Simulation summary

Formula  Symmetry  Method  Result
SrCaBiSbO6  R3  GGA-PBEsol  cell volume (hexagonal axes, Z = 3) 431.4 Å³
IrO2  P42/mnm  r2SCAN meta-GGA  unit cell volume (6 atoms) 63.67 Å³